Computed values

Hf8N7 [P-3m1, trigonal] / DFT-r2SCAN / heat of formation -1.74 eV atom⁻¹